With r²SCAN, we obtain for Al<sub>2</sub>Mg<sub>5</sub> [Ibam, No. 72] an interband contribution to ε<sub>2</sub> at 3 eV of 7.3 and an interband contribution to ε<sub>2</sub> at 5 eV of 1.2.

With r²SCAN, we obtain for NbCuGe2 [P4/nmm] a small-sphere absorption in water over the 400–700 nm range of 9.3 μm²/μm³ and a small-sphere absorption in water over the 700–1350 nm range of 3.0 μm²/μm³.

Calculations on PSe [Pbcn, No. 60] with r²SCAN+D4 yield an energy of exfoliation of 19.8 meV/Å^2 and an exfoliation energy without dispersion correction of 7.85 meV/Å^2.

With r²SCAN, we obtain for BaTi4O9 [Pmmn] a Pugh ratio (K/G) of 2.58, a longitudinal sound velocity v<sub>L</sub> of 7.21 km s⁻¹, a shear sound velocity of 3.64 km s⁻¹, an average acoustic velocity of 4.08 km s⁻¹, a Debye temperature of 525 K and a lower limit of lattice thermal conductivity of 1.5 W/(m K).

With r²SCAN+rVV10, we obtain for Ce2SeCl2 [R-3m] a 5d-projected local density of states at the Fermi level per eV per cerium atom of 0.64, a 4f-projected local density of states at the Fermi level per eV per cerium atom of 0.93, a 4p-projected local density of states at the Fermi level per eV per selenium atom of 0.026 and a 3p-projected local density of states at the Fermi level per eV per chlorine atom of 0.021.

With GW (G0W0 from PBE), we obtain for Cs2Pb2AsP [R3m] a calculated E<sub>g</sub>^dir of 0.867 eV.

With HSE, we obtain for the (100) surface of monoclinic Gd2O3 [C2/m] (ending in half a plane of O over GdO, from the bulk band edges) a surface ionization potential of 6.94 eV.

With r²SCAN+rVV10 shifted to the HSE06 gap, we obtain for Be<sub>2</sub>BaTl<sub>2</sub>F<sub>8</sub> [R-3m, No. 166] a n<sub>o</sub>(589 nm) of 1.72 and a refractive index along the c axis at 589 nm of 1.69.

With r²SCAN, we obtain for β-manganese selenide a distance to the convex hull of 0.0 meV/atom, a cohesive energy per atom of 3.82 eV per atom and a ρ<sub>calc</sub> of 4.46 g cm⁻³. Experiment gives MnSe (Fm-3m) a cohesive energy of 680 kJ/mol, or 3.52 eV per atom (heats of formation) and a density of 5.55 g/cm³ (288 K).

Calculations on AlGa<sub>2</sub>Sb<sub>3</sub> [I-4m2, No. 119] with r²SCAN+rVV10 yield a formation energy of -0.21 eV per atom.

With r²SCAN+rVV10, we obtain for In<sub>2</sub>Sr<sub>2</sub>BaSb<sub>4</sub> [C2/m, No. 12] a total DOS at the Fermi energy calculated with SOC of 0.08 per eV per atom.

With HSE, we obtain for GaFeLiF<sub>6</sub> [P4<sub>2</sub>nm, No. 102] a calculated smallest direct gap of 3.88 eV.

Calculations on Cu<sub>5</sub>Ni<sub>4</sub> [I4/mmm, No. 139] with r²SCAN yield an avg. Bader charge (Ni) of -0.03 e and an avg. Bader charge (Cu) of 0.03 e.

Calculations on Cu<sub>2</sub>RhMn [P4/mmm, No. 123] with r²SCAN yield a formation energy of -0.17 eV per atom.

With r²SCAN+rVV10, we obtain for ZrCu<sub>2</sub>Te<sub>3</sub> [C2/m, No. 12] a solar energy absorption of an opaque layer of 61 %, a daylight transmission at 10 nm thickness of 33 %, a bandwidth of hyperbolic dispersion of 0.00 eV and an average interband ε₂ between 800 and 2500 nm of 5.9.

Calculations on Pt<sub>4</sub>Fe [R-3m, No. 166] with r²SCAN yield a number of electrons in occupied 3d states per Fe atom of 6.5, a mean energy of the filled iron 3d states measured from the Fermi level of -3.45 eV, a number of electrons in occupied 5d states per Pt atom of 9.0 and a mean energy of the filled platinum 5d states measured from the Fermi level of -3.48 eV.

Calculations on Mg2RuZn6 [C2/m] with r²SCAN yield a spectral reflectance R(λ) at 450 nm of 63 %, a spectral reflectance R(λ) at 550 nm of 59 %, a spectral reflectance R(λ) at 633 nm of 62 % and a spectral reflectance R(λ) at 650 nm of 62 %.

Calculations on CoLa<sub>2</sub>Ge<sub>3</sub> [P6/mmm, No. 191] with r²SCAN yield a NN Co–Ge separation of 2.33 angstrom and a NN La–Ge separation of 3.24 angstrom.

Calculations on GaAgLa<sub>2</sub> [P4/mmm, No. 123] with r²SCAN yield a bandwidth of hyperbolic dispersion of 0.00 eV and an average interband ε₂ between 800 and 2500 nm of 39.

Calculations on Cl<sub>Se</sub> (next to 3 Pd) in Pd<sub>2</sub>PtTe<sub>4</sub>Se<sub>2</sub> [Cm, No. 8] (1/6 substitution) with LDA (remark: doubtful: it includes the strain energy of another functional's geometry) yield a substitution energy E<sub>sub</sub> of -0.54 eV.

Calculations on the (321) surface of Zr9Pt11 [I4/m] (ending in Pt over Zr2Pt2) with r²SCAN yield a vacuum work function of 3.85 eV.

With HSE12, we obtain for ordered Sn<sub>0.25</sub>Si<sub>0.75</sub> [P-4m2, No. 115] (P = 0.5 GPa) a V/N of 23.0 Å³/atom.

Calculations on a film of monoclinic Bi<sub>2</sub>In<sub>4</sub>S<sub>9</sub>(001) on tetragonal SnO(001) with r²SCAN+rVV10 with HSE06 band edges yield a valence band offset ΔE<sub>v</sub> (positive if lower in SnO) of -1.22 eV.

Calculations on a nearest-neighbor H<sub>i</sub>–Bi<sub>Si</sub> pair in c-silicon with HSE yield a binding energy (Fermi level at the valence band maximum, > 0 is attractive) of -0.31 eV, a binding energy (Fermi level in the middle of the gap, > 0 is attractive) of 0.83 eV, a binding energy (Fermi level at the conduction band minimum, > 0 is attractive) of 1.24 eV and a binding energy (neutral defects, > 0 is attractive) of 1.74 eV.

Calculations on Sb<sub>Ge</sub> in CdCu<sub>2</sub>GeSe<sub>2</sub>S<sub>2</sub> [Fmm2, No. 42] with r²SCAN with HSE06 band edges yield a donor level (0/+) above E<sub>v</sub> of 0.82 eV, a donor level (0/+) below E<sub>c</sub> of 0.40 eV, an acceptor level (-/0) above E<sub>v</sub> of 1.17 eV and an acceptor level (-/0) below E<sub>c</sub> of 0.05 eV.

With r²SCAN, we obtain for Nb3C [Pmmn] a spin polarization of the current (negative for minority spin) of 0.00 %, a minimum plasma energy ħω_p over all directions of 3.63 eV, an ω<sub>p</sub> (maximum over directions) of 4.14 eV, a ρ<sub>0λ</sub> of 15.3 10⁻¹⁶ Ω m², a best-axis resistivity scaling figure of merit ρ<sub>0</sub> × λ of 13.5 10⁻¹⁶ Ω m² and a resistivity scaling figure of merit ρ<sub>0</sub> × λ (worst axis) of 16.6 10⁻¹⁶ Ω m².

Calculations on CaGeS2 [Pmc21] with r²SCAN yield a 11 component of the elastic stiffness tensor in Voigt notation of 99.5 GPa, a 12 component of the elastic stiffness tensor in Voigt notation of 47.4 GPa, a 13 component of the elastic stiffness tensor in Voigt notation of 25.5 GPa, a 22 component of the elastic stiffness tensor in Voigt notation of 80.0 GPa, a 23 component of the elastic stiffness tensor in Voigt notation of 6.8 GPa and a 33 component of the elastic stiffness tensor in Voigt notation of 88.2 GPa.

Calculations on IrTcHf<sub>2</sub> [Fm-3m, No. 225] with r²SCAN yield a calculated band gap with SOC of 0.00 eV.

Calculations on neutral V<sub>Ca</sub> in calcium magnesium nitride [P-3m1, No. 164] (in the calcium-rich limit) with r²SCAN yield an unrelaxed formation energy E<sub>f</sub> of 7.24 eV and a change in total magnetic moment of 0.0 Bohr magnetons.

With r²SCAN, we obtain for NaNiIO6 [P312] (at 300 K) a median v<sub>g</sub> (heat carriers, lowest-κ direction) of 1.4 km s⁻¹ and a median lifetime of heat-carrying phonons along the direction of lowest thermal conductivity of 13 ps.

Calculations on ZnCu<sub>6</sub>Ni [P4/mmm, No. 123] with r²SCAN yield a K<sub>0</sub> of 164 GPa.

With optB86b-vdW, we obtain for Mg<sub>2</sub>SrH<sub>6</sub> [P4/mmm, No. 123] (P = 16 GPa) a V/N of 10.0 Å³/atom.